formula; space group; case; functional; remark; result
tetragonal BaTiO₃(110)/cubic CdO(100) interface; -; -; r2SCAN+rVV10; -; "ideal work of separation 0.83 J/m²; shortest interatomic distance across the interface 2.22 Å; interface dipole potential step ΔV -0.05 eV"
CaNi2Sn3; C2/m; -; DFT-r2SCAN; -; electronic density of states N(EF) with SO coupling 0.41 per eV per atom
Hf3 Zn11; Immm; -; DFT-r2SCAN; -; "ε″ (interband, 0.5 eV) 69; ε″ (interband, 0.75 eV) 49; ε″ (interband, 1 eV) 39; ε″ (interband, 1.25 eV) 31; ε″ (interband, 1.5 eV) 22; ε″ (interband, 2 eV) 19"
monoclinic La₂Si₂O₇(011)/tetragonal AlGaAs₂(112) [zincblende (110)] interface; -; -; r2SCAN+rVV10; -; "ideal work of separation 0.82 J/m²; shortest interatomic distance across the interface 1.80 Å; interface dipole potential step ΔV -1.16 eV"
VPd6Pt2; Fmmm; -; DFT-r2SCAN; -; "unscreened Drude plasma energy 4.71 eV; minimum unscreened plasma energy over polarizations 4.52 eV; −ε1/ε2 at 633 nm 0.79; total solar absorptance of an opaque surface 25 %; luminous transmittance of a 10 nm thick film 14 %; width of the photon-energy range with hyperbolic dispersion 0.00 eV"
BaPdCuSn2; P4/nmm; -; DFT-r2SCAN; -; "lightness in the CIE L*a*b* color space 81; a* (CIELAB colour) -2; CIELAB b* (+ yellow, − blue) 29; C*ab 29"
Cr1 N2 Sc1; R3̄m; -; DFT-HSE06; -; "high-frequency dielectric constant 9.06; real part of the refractive index 3.01; birefringence 0.018; sub-gap reflectivity R 0.251; electronic polarizability αe 6.94 Å³ per formula unit"
Ag15 Cd1 Eu1 In15 S16 Se16; P1; -; DFT-HSE06; -; computed bandgap energy 1.08 eV
Ga2Sb; P63/mmc; -; DFT-HSE06; -; formation energy from the elements 0.07 eV atom⁻¹
Pt1 Rh1 Sn4; P4/mmm; -; DFT-r2SCAN; metallic, and in good metals electrons carry most of the heat; "Pugh's ratio B/G 3.00; P-wave velocity VP 4.03 km s⁻¹; shear wave velocity 1.94 km s⁻¹; average sound velocity 2.18 km s⁻¹; θ_Debye 232 K; theoretical minimum κL 0.56 W/(m K)"
Ag9 La11 Rh4; Cmmm; -; DFT-r2SCAN; -; "electron occupation of the 5d subshell per lanthanum atom 2.2; lanthanum 5d band centre (filled states only, Fermi level at zero) -1.94 eV; electron occupation of the 4f subshell per lanthanum atom 0.2; lanthanum 4f band centre (filled states only, Fermi level at zero) -1.83 eV; electron occupation of the 4d subshell per rhodium atom 8.4; rhodium 4d band centre (filled states only, Fermi level at zero) -2.42 eV"
PdAu2Al6; Immm; -; DFT-r2SCAN; -; "ε″ (interband, 3 eV) 10; ε″ (interband, 5 eV) 6.2"
Sr3LaBi3; P213; -; r2SCAN+rVV10; -; "elastic shear modulus 23.5 GPa; Young's modulus 58.3 GPa; Poisson ratio (ν) 0.24; density ρ 6.75 g/cm³; inverse volume compressibility 37.5 GPa; elastic anisotropy (universal index) 0.29"
Si2Te; Cmcm; at 600 K; r2SCAN+rVV10; -; "median MFP of heat-carrying phonons 16 nm; median phonon group velocity (heat-carrying modes) 2.4 km s⁻¹; median lifetime of heat-carrying phonons 6.0 ps"
HfCuAu; I4mm; -; DFT-r2SCAN; -; bulk modulus B 160 GPa
Cu2 Hf1 O3; P1̄; -; DFT-r2SCAN; -; magnetic moment per atom 0.00 μB/atom